{"formula": "La2Pd12As7", "sg": "P-3", "xc": "r²SCAN", "cell volume V [Å³]": 365.2, "number of formula units Z": 1, "volume per atom [Å³]": 17.39}
{"formula": "Cd2InSbO6", "sg": "R3, rhombohedral", "xc": "optPBE-vdW", "cell volume V (hexagonal axes) [Å³]": 394.3, "number of formula units Z": 3}
{"formula": "cadmoselite (CdSe)", "xc": "PET-MAD-S 1.6 (machine-learned potential)", "cell volume V [Å³]": 115.4, "number of atoms in the cell": 4}
{"formula": "ZrTa8Nb2", "sg": "C2/m, monoclinic", "xc": "r²SCAN", "cell volume V [Å³]": 405.9, "number of atoms in the cell": 22}
{"formula": "Pt5NiCu4", "sg": "P4/mmm, tetragonal", "xc": "r²SCAN", "cell volume V [Å³]": 134.1, "number of formula units Z": 1}
{"formula": "Zr2MoPd", "sg": "P4/mmm, tetragonal", "xc": "vdW-DF2", "cell volume V (4 atoms) [Å³]": 80.16, "volume per atom [Å³]": 20.04}
{"formula": "PtSnS", "sg": "Pmn2_1, orthorhombic", "xc": "r²SCAN", "cell volume V (6 atoms) [Å³]": 121.1}
{"formula": "LaRu2Ga", "sg": "Cmcm, orthorhombic", "xc": "PET-MAD-S 1.6 (machine-learned potential)", "remark": "doubtful: it relaxed to a cell whose proportions differ from the given one's by over 8%", "cell volume V (Z = 4) [Å³]": 320.3, "volume per atom [Å³]": 20.02}
{"formula": "B3AlN3Sb", "sg": "Pm", "xc": "r²SCAN", "cell volume V [Å³]": 93.64, "number of formula units Z": 1}
{"formula": "Cd2YSbO6", "sg": "R3, rhombohedral", "xc": "LDA", "cell volume V (hexagonal axes, Z = 3) [Å³]": 384.4}
{"formula": "In2Ga2AlAs5", "sg": "R3m, rhombohedral", "xc": "PBE", "cell volume V (hexagonal axes, 30 atoms) [Å³]": 780.4}
{"formula": "LiRu2B2", "sg": "P4/mbm, tetragonal", "xc": "r²SCAN", "cell volume V [Å³]": 95.70, "number of atoms in the cell": 10}
{"formula": "Hf2TiC2N", "sg": "P-3m1, trigonal", "xc": "PW91", "cell volume V (6 atoms) [Å³]": 69.61, "volume per atom [Å³]": 11.60}
{"formula": "La2Ti2SiO9", "sg": "C2/m, monoclinic", "xc": "r²SCAN", "cell volume V (56 atoms) [Å³]": 698.3, "volume per atom [Å³]": 12.47}
{"formula": "PtTa2Se6", "sg": "C2/m, monoclinic", "xc": "rVV10", "cell volume V (18 atoms) [Å³]": 415.0}
{"formula": "CuAlTe2", "sg": "I-42d, tetragonal", "xc": "PBE+D3(BJ)", "cell volume V [Å³]": 431.1, "number of atoms in the cell": 16}